DFT results

crystal, symmetry, method, result
zinc-blende SiGe, F-43m, r2SCAN, conventional cell volume (8 atoms) 171.7 Å³; volume per atom 21.46 Å³
rhombohedral Pb₂LaTaO₆, #148, PBEsol, "cell volume V (hexagonal axes, Z = 3) 458.9 Å³; volume per atom 15.30 Å³"